Task: estimate the r2SCAN result for NaZnPO4 (sodium zinc phosphate) (space group P21/c, No. 14).
Answer: vibrational free energy at 50 K 81 meV/atom, vibrational free energy at 100 K 79 meV/atom, vibrational free energy at 200 K 69 meV/atom, vibrational free energy at 298 K 51 meV/atom, vibrational free energy at 600 K -34 meV/atom and vibrational free energy at 1000 K -201 meV/atom

Q: What does r2SCAN give for AgMgIrF6 (space group P-31c, No. 163)?
A: The vibrational free energy at 50 K is 51 meV/atom, the vibrational free energy at 100 K is 48 meV/atom, the vibrational free energy at 200 K is 34 meV/atom, the vibrational free energy at 298 K is 11 meV/atom, the vibrational free energy at 600 K is -98 meV/atom and the vibrational free energy at 1000 K is -299 meV/atom.

Task: estimate the r2SCAN+U result for ZnMo2O4 (space group Fd-3m, No. 227).
Answer: vibrational free energy at 50 K 65 meV/atom, vibrational free energy at 100 K 64 meV/atom, vibrational free energy at 200 K 55 meV/atom, vibrational free energy at 298 K 39 meV/atom, vibrational free energy at 600 K -46 meV/atom and vibrational free energy at 1000 K -214 meV/atom

Task: estimate the r2SCAN+U result for orthorhombic perovskite neodymium cobaltite.
Answer: vibrational free energy at 50 K 66 meV/atom, vibrational free energy at 100 K 65 meV/atom, vibrational free energy at 200 K 57 meV/atom, vibrational free energy at 298 K 41 meV/atom, vibrational free energy at 600 K -42 meV/atom and vibrational free energy at 1000 K -209 meV/atom

Task: estimate the r2SCAN result for Ti2GaN (space group P63/mmc, No. 194).
Answer: vibrational free energy at 50 K 59 meV/atom, vibrational free energy at 100 K 57 meV/atom, vibrational free energy at 200 K 47 meV/atom, vibrational free energy at 298 K 30 meV/atom, vibrational free energy at 600 K -63 meV/atom and vibrational free energy at 1000 K -241 meV/atom

Task: estimate the r2SCAN result for BaPdO2 (space group Cmcm, No. 63).
Answer: vibrational free energy at 50 K 50 meV/atom, vibrational free energy at 100 K 46 meV/atom, vibrational free energy at 200 K 32 meV/atom, vibrational free energy at 298 K 8 meV/atom, vibrational free energy at 600 K -104 meV/atom and vibrational free energy at 1000 K -309 meV/atom

Task: estimate the r2SCAN result for SrBeF4 (strontium fluoroberyllate) (space group P21/c, No. 14).
Answer: vibrational free energy at 50 K 64 meV/atom, vibrational free energy at 100 K 61 meV/atom, vibrational free energy at 200 K 49 meV/atom, vibrational free energy at 298 K 29 meV/atom, vibrational free energy at 600 K -68 meV/atom and vibrational free energy at 1000 K -253 meV/atom

Task: estimate the r2SCAN result for Y3ScO6 (space group Ia-3).
Answer: vibrational free energy at 50 K 62 meV/atom, vibrational free energy at 100 K 60 meV/atom, vibrational free energy at 200 K 53 meV/atom, vibrational free energy at 298 K 37 meV/atom, vibrational free energy at 600 K -48 meV/atom and vibrational free energy at 1000 K -218 meV/atom